Computed values

With r2SCAN+rVV10, we obtain for Sn₂(SO₄)₃ (#148) a square root of the per-axis mean-square displacement (MSD) of Sn at 298 K of 0.097 Å, a square root of the per-axis mean-square displacement (MSD) of S at 298 K of 0.093 Å and a square root of the per-axis mean-square displacement (MSD) of O at 298 K of 0.122 Å.

With DFT-r2SCAN, we obtain for the Co-Ni-Pd compound Co₂Ni₅Pd₅ (#12) a Js of 0.74 T and a spin polarization ratio at the Fermi level of -71 %.

With DFT-r2SCAN, we obtain for the silver chromium titanium selenide Ag₃Cr₂TiSe₆ (#12) a mass per unit volume of 5.73 g/cc.

Calculations on the manganese tin oxide MnSn₂O₆ (#136) with DFT-HSE06 yield a largest absolute integrated magnetization in any Mn atomic sphere of 2.68 μ_B.

With r2SCAN+rVV10, we obtain for La₈GeSe₃S₄ (#166) a first-neighbor distance r(La–S) of 2.94 Å, a first-neighbor distance r(La–Ge) of 3.01 Å and a first-neighbor distance r(La–Se) of 3.06 Å.

Calculations on ordered MgTe₀.₇₅Se₀.₂₅ (#186) with DFT-r2SCAN yield a highest Γ-point phonon frequency of the simulation cell of 288.9 cm-1 and a formation energy referenced to the P63mc phases of MgTe and MgSe of 9.420 meV atom⁻¹.

Calculations on Cu4Ag3Sn3 (P3m1) (-3% biaxial strain in the (0001) plane) with DFT-r2SCAN yield an electronic density of states near the Fermi level (within about 0.2 eV) of 0.344 states/eV per atom, a strain energy Es of 11.57 meV atom⁻¹ and a mean biaxial stress (tension positive) of -3.223 GPa.

With r2SCAN+rVV10 with HSE06 band edges, we obtain for As_Se in Rb₄Th₂(P₂Se₆)₃ (#2) (site 2i at 0.11 0.27 0.83) a number of unpaired spins in charge state +1 of 0.00, a number of unpaired spins in charge state 0 of 1 and a number of unpaired spins in charge state -1 of 0.00.

Calculations on Mn2Fe4GeSi (P-4m2) with DFT-r2SCAN yield a magnetization M of 1.9 μB/atom.

With DFT-r2SCAN, we obtain for SrAu2Al2 (P4/nmm) an unscreened plasma energy of the conduction electrons of 4.98 eV, a lowest bare plasma energy over all polarisations of 3.35 eV, a lowest plasmon frequency of 8.48 eV, a −Re(ε)/Im(ε) at a wavelength of 633 nm of 0.73, a percentage of solar radiation absorbed by an opaque slab of 29 % and a visible transmittance T_vis at a film thickness of 10 nm of 29 %.

Calculations on S vacancy in RhSF (P3m1) with r2SCAN+rVV10 with HSE06 band edges (remark: further charges may be stable) yield a zero-phonon transition energy for hole capture by the q = -1 defect of 1.03 eV, a lattice reorganization energy λ (h⁺ capture, initial q = -1) of 0.29 eV, a mean phonon energy of the q → q + 1 hole-capture transition with q = -1 of 26 meV, a lower limit of the Huang-Rhys parameter for hole capture at q = -1 of 11.0, a ΔEb (classical, nonradiative hole capture, q = -1) of 0.49 eV and an emission maximum assuming radiative hole capture by a center of charge -1 of 0.75 eV.

Calculations on the palladium gallium thorium oxide Pd₄GaTh₂O₃ (#139) with r2SCAN, with independent particles yield a thin-film extinction coefficient (k) at λ = 193 nm of 1.19 and a refractive index n of the film at 193 nm of 2.00.

Calculations on the potassium europium sulfide KEuS₂ (#166) with r2SCAN+rVV10 yield a ⟨V_Bader⟩(K) of 21.0 Å3, a ⟨V_Bader⟩(Eu) of 18.0 Å3 and a ⟨V_Bader⟩(S) of 34.2 Å3.

With r2SCAN+D3(BJ), we obtain for the magnesium scandium aluminum oxide MgScAlO₄ (#74) an average volume per atom of 11 Å3/atom.

Calculations on BaPt2BAs (I4mm) with DFT-PBEsol yield a ρλ figure of merit for c-axis transport of 63.03 10⁻¹⁶ Ω m².

Calculations on the dysprosium ruthenium boride Dy₂RuB₆ (#55) with DFT-r2SCAN yield a DOS(EF) of 0.084 per eV per atom.

With DFT-r2SCAN, we obtain for Sr2Ir2Si (C2/c) an average Sr Bader charge of 1.31 e, an average Ir Bader charge of -1.63 e and an average Si Bader charge of 0.65 e.

With HSE06+SOC, we obtain for positive charge carriers (holes) in BaZn₂Si₂O₇ (#63) a maximum S²σ/τ at 300 K of 7.1 ×10¹⁰ W/(m K² s), a maximum S²σ/τ at 600 K of 11 ×10¹⁰ W/(m K² s) and a maximum S²σ/τ at 900 K of 14 ×10¹⁰ W/(m K² s).

Calculations on MoW5Co2 (P-4m2) with EAM (force field) yield a bulk modulus K of 270 GPa.

With r2SCAN+rVV10, we obtain for the (001) facet of chalcopyrite-ordered GaSb₀.₅As₀.₅ a surface energy of 1.0 J m-2.

Calculations on Eu₂BN₂Br (#166) with DFT-r2SCAN yield an average Eu Bader charge of 1.53 e, an average B Bader charge of 2.11 e, an average N Bader charge of -2.17 e and an average Br Bader charge of -0.83 e.

With r2SCAN+D3(BJ), we obtain for C₃H₃FN₂O₃ (#11) (remark: doubtful) a directionally averaged hole effective mass (harmonic mean) of 5.713 m_e.

Calculations on La2GaFeO6 (R-3) with PBE0 (remark: not the ground state) yield a calculated electronic band gap of 4.2 eV.

With r2SCAN+rVV10 with HSE06 band edges, we obtain for RbTbS₂(0001) on a CaCN₂(011̄2) substrate (remark: 4f levels left out) a valence band offset ΔEv (positive if lower in CaCN₂) of 2.73 eV and a conduction band offset ΔEc (positive if lower in CaCN₂) of 1.01 eV.

Calculations on Ca2Cu2Zn3 (C2/m) with DFT-r2SCAN yield a perceptual lightness L* of 84, a CIE a* of 4, a colour coordinate b* of 8 and a C*ab of 9.

Calculations on As₂Se₃ (#2) with r2SCAN+rVV10 yield a ⟨V_Bader⟩(As) of 23.1 Å3 and a ⟨V_Bader⟩(Se) of 30.8 Å3.

Calculations on n-type conduction in barium aluminum oxide BaAl₄O₇ (#15) with HSE06+SOC yield a maximum S²σ/τ at 300 K of 2.7 ×10¹⁰ W/(m K² s), a maximum S²σ/τ at 600 K of 7.6 ×10¹⁰ W/(m K² s) and a maximum S²σ/τ at 900 K of 14 ×10¹⁰ W/(m K² s).

With HSE06+SOC, we obtain for holes in KZnAs (P63/mmc) a Seebeck coefficient (1e+18 cm⁻³ doping, 300 K) of 375 μV/K, a Seebeck coefficient (1e+19 cm⁻³ doping, 300 K) of 194 μV/K, a Seebeck coefficient (1e+20 cm⁻³ doping, 300 K) of 86 μV/K and a Seebeck coefficient (1e+21 cm⁻³ doping, 300 K) of 41 μV/K.

With DFT-r2SCAN, we obtain for LaGeBO₅ (#144) a largest ωLO among the polar modes of 1104 cm-1.

With r2SCAN+SOC, we obtain for Rb₅SiO₄(OH) (#12) a spin-orbit-induced spin splitting in the valence band of 0.00 meV, an α (VB spin splitting) of 0.00 eV Å, a spin-orbit-induced spin splitting in the conduction band of 0.00 meV and a conduction band spin splitting parameter αc of 0.00 eV Å.

Calculations on the yttrium silver sulfide Y₄AgS₂ (#63) with DFT-r2SCAN yield an average volume per atom of 24 Å3/atom.

With r2SCAN+rVV10 with HSE06 band edges, we obtain for F on Te's site in Ag2ZnSnTe4 (I-4) an emission bandwidth at 300 K for hole capture by a center of charge 0 of 0.26 eV.